Computed values

Crystal, Space group, Theory, Ratio of DMFT to DFT optical spectral weight up to 0.5 eV [%], Visible light transmittance of a 10 nm metal film (DMFT) [%], "α_sol (flat surface, DMFT) [%]", Absorption coefficient at a wavelength of 5000 nm from dynamical mean-field theory [per μm], R(5000 nm) from DMFT [%], Band gap in the paramagnetic state (DMFT optics) [eV]
Ti4SnN3, P63/mmc, r2SCAN+DMFT at 600 K with no U on the anions, 96, 29, 36.8, 36.3, 90, 0.0